First-principles data

We ran MACE-MPA-0 (machine-learned potential) on NpPd3 (space group #194) and found that its unit cell volume (Z = 4) is 285.8 Å³. We ran r2SCAN on Sr2B2O5 (space group #14) and found that its unit cell volume (36 atoms) is 491.8 Å³. When Zr3CBi (space group #62) is calculated with r2SCAN, the unit cell volume (20 atoms) is 389.4 Å³. When V2Pt9Au (space group P4/mmm) is calculated with r2SCAN, the unit cell volume (Z = 1) is 181.3 Å³ and the volume per atom is 15.11 Å³. When ordered CsBaAs0.5Sb0.5 (space group #99) is calculated with PBEsol (remark: doubtful), the unit cell volume (6 atoms) is 281.0 Å³ and the volume per atom is 46.84 Å³. When Li3Mg2Ni2RuO8 (space group #35) is calculated with r2SCANh, the unit cell volume is 285.1 Å³, the number of atoms in the cell is 32 and the volume per atom is 8.910 Å³. We ran Stillinger-Weber (force field) on ZnHg4Se5 (space group #119) and found that its unit cell volume is 539.5 Å³ and its number of formula units Z is 2. When hcp Sc (space group P63/mmc) is calculated with PBE, the unit cell volume is 49.40 Å³ and the number of atoms in the cell is 2. We ran PET-OMAD-S (machine-learned potential) on K2PtS2 (space group #36) and found that its unit cell volume is 487.5 Å³ and its number of formula units Z is 4. We ran PET-OMat-S (machine-learned potential) on ZrTiNi (space group #129) and found that its unit cell volume (Z = 2) is 99.39 Å³. When InB5P4As2 (space group #156) is calculated with PET-OMat-S (machine-learned potential), the unit cell volume is 176.1 Å³, the number of atoms in the cell is 12 and the volume per atom is 14.67 Å³. When Co4Cu5AgAl4 (space group P-1) is calculated with r2SCAN, the unit cell volume (Z = 1) is 169.0 Å³ and the volume per atom is 12.07 Å³.